Calculated properties

1. monoclinic Co3Ir2Si10 (C2/m, monoclinic): r²SCAN cell volume 406.6 Å³, number of atoms in the cell 30, volume per atom 13.55 Å³
2. monoclinic Na2Ga2OSe3 (C2, monoclinic): HISS cell volume 355.4 Å³, number of formula units Z 2
3. tetragonal K3CuO2 (P42/mnm, tetragonal): r²SCAN cell volume 251.2 Å³, number of formula units Z 2, volume per atom 20.93 Å³
4. orthorhombic PtGeSe (Pca21, orthorhombic): r²SCAN cell volume 223.0 Å³, number of formula units Z 4
5. zincblende gallium(III) arsenide: PBE cell volume 191.9 Å³, number of formula units Z 4
6. tetragonal Zn2CdSb2P4 (P-42m, tetragonal): PBE cell volume 225.5 Å³, number of atoms in the cell 9
7. monoclinic Sr4AsCl5 (C2/m, monoclinic): r2SCAN+rVV10 cell volume 617.4 Å³, number of formula units Z 2, volume per atom 30.87 Å³
8. monoclinic Ba4PbSeI2 (P2/m, monoclinic): r²SCAN cell volume 355.7 Å³, number of atoms in the cell 8